r²SCAN run on NaNbO2 [P63/mmc], at 600 K finished: frequency below which heat is carried (50%) = 153 cm-1, frequency below which heat is carried (90%) = 289 cm-1